First-principles data

r2SCAN+U predicts that quadruple perovskite SmCu₃Fe₄O₁₂ has a distance to the next valence band of its spin of 0.00 eV.
r2SCAN+rVV10 gives Nb₃SI₃Br₃Cl in #156 a field gradient Vzz (Br) of -12.6 ×10²¹ V/m², a field gradient's asymmetry (Br) of 0.47, a quadrupole coupling size (Br) of 94.1 MHz, a highest NQR line (Br) of 48.8 MHz, a field gradient Vzz (Cl) of -6.97 ×10²¹ V/m² and a field gradient's asymmetry (Cl) of 0.00.
DFT (r2SCAN) predicts that Ba₂CaV₂O₈ in #166 has a r2SCAN gap without the coupling of 4.20 eV.
r2SCAN+rVV10 predicts that SnSb₂Te₄(0001) deposited on ε-GaSe(0001) has a work of separation of 0.217 J/m², a shortest distance across of 3.71 Å and an interface dipole of 0.0205 eV.
DFT (r2SCAN) predicts that Na4Ge2Te5 in P-1 has a lattice thermal conductivity along a at 300 K by the Boltzmann equation in r2SCAN of 0.48 W/(m K), a lattice thermal conductivity along b at 300 K by the Boltzmann equation in r2SCAN of 0.60 W/(m K), a lattice thermal conductivity along c at 300 K by the Boltzmann equation in r2SCAN of 0.58 W/(m K), a free path beyond which half of the heat is carried at 300 K by the Boltzmann equation in r2SCAN of 20.6 nm, a mean lattice thermal conductivity with one isotope of each element at 300 K by the Boltzmann equation in r2SCAN of 0.54 W/(m K) and a share of the heat-carrying phonons' scattering that is by four-phonon collisions at 300 K by the Boltzmann equation in r2SCAN of 13.9 %.
MS0 predicts that AlLaNi2As2 in P-3m1 has a formation energy of -0.81 eV per atom.
r2SCAN+rVV10 gives Rb4PaPu3S8 in R-3m a formation energy of -1.91 eV per atom.
DFT (r2SCAN) gives Ti₅WSn₂ in #139 a resistivity times mean free path along worst axis of 16.8 ×10⁻¹⁶ Ω m² and a spin polarisation of current of 13 %.
DFT (r2SCAN) gives Mg₂BN₂Cl in #61 a hole mass (along b) of 5.3 m_e, a hole mass (along c) of 8.2 m_e and a hole mass (along a) of 8.8 m_e.
r2SCAN+rVV10 gives Fm-3m LiCl(100) on I4/mmm SrO2(001), fit 2 a work of separation of 0.298 J/m², a shortest distance across of 2.00 Å and an interface dipole of 0.436 eV.
DFT (r2SCAN) gives AgZn2BO4 in I-42m a lattice thermal conductivity in its best direction at 300 K by the Boltzmann equation in r2SCAN of 7.25 W/(m K).
DFT (r2SCAN) predicts that Si₅O(PO₄)₆ in #148 has a static dielectric constant of 5.2.